When electrons in BiCdO2Cl (P21/m) is calculated with r2SCAN + SOC, the Seebeck coefficient at 900 K and a carrier concentration of 1e+18 cm⁻³ is -679 μV/K, the Seebeck coefficient at 900 K and a carrier concentration of 1e+19 cm⁻³ is -481 μV/K, the Seebeck coefficient at 900 K and a carrier concentration of 1e+20 cm⁻³ is -288 μV/K and the Seebeck coefficient at 900 K and a carrier concentration of 1e+21 cm⁻³ is -122 μV/K.